First-principles data

r²SCAN run on CsBaF3 (R3c) finished: magnetic moment = 0.00 μB per formula unit
r²SCAN+rVV10 run on RbAlS2 (C2) finished: net moment per formula unit = 0.00 μB
HSE06+D3 run on Ba12Ga3O5 (Ia-3d) finished: magnetic moment per formula unit = 0.00 μB
r²SCAN run on TlBaYSi3O9 (P-1, no. 2) finished: total spin moment = 0.00 μB/formula unit
r²SCAN run on Ti7B3 (P63mc) finished: net magnetic moment = 0.00 μB per formula unit
HSE06 run on Hf3GeO8 (P2/c) finished: total magnetic moment per formula unit = 0.00 μB
HSEsol run on InGa2N3 (Cmc21, no. 36) finished: total spin moment per formula unit = 0.00 μB
r²SCAN+rVV10 run on CsInSb4 (Fdd2) finished: total spin moment per formula unit = 0.00 μB
r²SCAN run on Lu4Ti3O12 (P1) finished: total spin moment per formula unit = 0.00 μB
HSE06 run on SrTh(BO3)2 (Pmc21) finished: net magnetic moment = 0.00 μB per formula unit
r²SCAN run on ZrNb6Al5 (P6/mmm, no. 191) (remark: the magnetic order is undecided) finished: total magnetic moment = 0.00 μB/formula unit
r²SCAN+rVV10 run on Be24B4C11 (Imm2, no. 44) finished: net moment = 0.00 μB/formula unit
vdW-DF-cx run on La2CrVO6 (P4/mmm, no. 123) (remark: another spin order may be lower) finished: magnetic moment per formula unit = 4.57 μB
PBEsol run on Co3Ga2Ge (Cmmm, no. 65) finished: total spin moment = 1.44 μB/formula unit
PBEsol run on Fe2InB2 (Cmmm, no. 65) (remark: not the ground state) finished: magnetic moment = 1.97 μB/formula unit
r²SCAN run on VSi4C5 (Imm2, no. 44) (remark: another spin order may be lower) finished: net magnetic moment = 1.0 μB/formula unit
r²SCAN run on LaCuBiSb (P4/nmm) finished: net magnetic moment = 0.00 μB/formula unit
r²SCAN run on PbSrFeBiO6 (F-43m, no. 216) (remark: not the ground state) finished: total magnetic moment per formula unit = 3.04 μB
r²SCAN+D4 run on Hg3O2 (R32, no. 155) finished: magnetic moment per formula unit = 0.00 μB
r²SCAN+rVV10 run on BaLa7As6TeS (Pmmm, no. 47) finished: total spin moment = 0.00 μB per formula unit
LDA (VWN) run on PtMn (P4/mmm, no. 123) (remark: not the ground state) finished: magnetic moment = 4.16 μB per formula unit
HSE06 run on Zn2Mn3O8 (P63mc) (remark: the magnetic order is undecided) finished: total spin moment = 9.00 μB per formula unit
vdW-DF3-opt2 run on TaSeS (P63mc, no. 186) finished: total magnetization per formula unit = 0.00 μ_B
r²SCAN+rVV10 run on TeClF5 (P1, no. 1) finished: net moment per formula unit = 0.00 μB
r²SCAN run on SmCrB4 (Pbam, no. 55) (remark: 4f moments left out) finished: magnetic moment = 0.00 μB per formula unit
r²SCAN run on Zn2Co2CuO5 (Amm2, no. 38) (remark: another spin order may be lower) finished: total spin moment = 4.59 μB/formula unit
HSE06 run on CaZrN2 (R-3m) finished: magnetic moment per formula unit = 0.00 μB
r²SCAN+rVV10 run on Ca4MgSb4 (Cmce, no. 64) finished: total spin moment = 0.00 μB/formula unit
r²SCAN run on Sc3ZnC4 (Immm, no. 71) finished: total spin moment = 0.00 μB per formula unit
HSE06 run on BaCo(SO4)2 (R-3, no. 148) (remark: the magnetic order is undecided) finished: magnetic moment = 3.0 μB per formula unit
r²SCAN run on InAs3O9 (Pna21, no. 33) finished: total magnetic moment = 0.00 μB per formula unit
r²SCAN+D3 run on Na7Bi3O10 (C2/m) finished: net magnetic moment = 0.00 μB/formula unit